Task: estimate the r²SCAN result for MgSr$_2$Si$_2$O$_7$ (P2$_1$/c, no. 14).
Answer: mean Bader basin volume (Sr) 17.0 Å³, mean Bader basin volume (Mg) 5.0 Å³, mean Bader basin volume (Si) 2.8 Å³ and mean Bader basin volume (O) 16.8 Å³

Task: estimate the r²SCAN result for RhMgSc$_2$ (Immm, no. 71).
Answer: colour CIELAB (L*) 76, colour CIELAB (a*) 3, colour CIELAB (b*) 5 and colour CIELAB (C*) 6

Task: estimate the r²SCAN result for Sn$_3$InIr (Pmma, no. 51).
Answer: states at the Fermi level 0.44 per eV per atom

Q: What does r2SCAN+D3 give for jadarite LiNaHSiB$_3$O$_8$?
A: The isotropic shear modulus is 38.3 GPa, the isotropic Young's modulus is 94.0 GPa, the isotropic Poisson's ratio is 0.228, the elastic constant C11 is 126 GPa, the elastic constant C12 is 27.7 GPa and the elastic constant C13 is 9.6 GPa.